Simulation summary

Q: What does r²SCAN with HSE06 band edges give for an Al self-interstitial (Al_i) in CuPt-ordered GaAlAs2?
A: The N_unpaired (q = +3) is 0.00, the N_unpaired (q = +2) is 1 and the N_unpaired (q = +1) is 0.00.